First-principles data

rhombohedral Li2TaNbO6 (R-3); PET-OMat-S (machine-learned potential); unit cell volume (hexagonal axes) 328.6 Å³; number of formula units Z 3
tetragonal ScTiH3 (P4/nmm); r2SCAN; unit cell volume (Z = 2) 93.50 Å³
Sc3Co2In4 (P-6); r2SCAN; unit cell volume 172.3 Å³; number of atoms in the cell 9; volume per atom 19.14 Å³
rhombohedral BePb3S2Te2 (R3m); HSEsol; unit cell volume (hexagonal axes, 24 atoms) 773.2 Å³